crystal & symmetry & method & result \\
\hline
Al$_2$CS & P-4m2, no. 115 & MS2 & cell volume (4 atoms) 60.76 Å³; volume per atom 15.19 Å³ \\
CrAl2 & P6/mmm & PET-OMat-S (machine-learned potential) & cell volume 41.46 Å³; number of atoms in the cell 3 \\
Li2Sr4Mg6N7 & P3m1 & r²SCAN+rVV10 & unit cell volume 286.9 Å³; number of atoms in the cell 19 \\
SrOsF6 & R-3m & DFT (r2SCAN) & unit-cell volume (hexagonal axes) 321.9 Å³; number of formula units Z 3 \\
Ag & Fm-3m, no. 225 & DFT (r2SCAN) & unit cell volume 69.43 Å³; number of atoms in the cell 4 \\
chalcopyrite AsGa$_2$P & - & DFT (LDA) & unit-cell volume (16 atoms) 332.4 Å³; volume per atom 20.78 Å³ \\
Na2CaCdF6 & P21/c & DFT (r2SCAN) & cell volume 281.4 Å³; number of atoms in the cell 20 \\
MgPb$_2$S$_4$Sn & P2/m, no. 10 & vdW-DF3-opt1 & unit cell volume (8 atoms) 187.3 Å³; volume per atom 23.41 Å³ \\
FeGeRh & P-62m, no. 189 & SevenNet-l3i5 (machine-learned potential) & volume of the unit cell 130.1 Å³; number of formula units Z 3 \\
Zr2Ge & I4/mcm & DFT (PBEsol) & unit cell volume 233.2 Å³; number of formula units Z 4 \\
Sc2Ta2GaAs & F222 & PET-OMAD-S (machine-learned potential) & cell volume 422.9 Å³; number of formula units Z 4 \\
AsTa & I4$_1$md, no. 109 & DFT (r2SCAN) & cell volume 138.7 Å³; number of atoms in the cell 8; volume per atom 17.34 Å³ \\
Ag$_3$CrTe$_4$ & P-43m, no. 215 & PET-OMat-S (machine-learned potential) & unit cell volume 280.8 Å³; number of formula units Z 1 \\
Bi$_2$Te$_3$ & R-3m, no. 166 & PET-MAD-S 1.6+D3(BJ) (machine-learned potential) & cell volume V (hexagonal axes) 525.1 Å³; number of formula units Z 3 \\
Co$_4$Mn$_3$ & R-3m, no. 166 & DFT (r2SCAN) & volume of the conventional unit cell (hexagonal axes) 212.6 Å³; number of atoms in the cell 21 \\
BeSe$_2$Zn & R3m, no. 160 & r²SCAN+rVV10 & conventional cell volume (hexagonal axes, Z = 3) 236.9 Å³; volume per atom 19.74 Å³ \\